r2SCAN+SOC gives PtRh in R-3m a theoretical energy gap of 0.00 eV.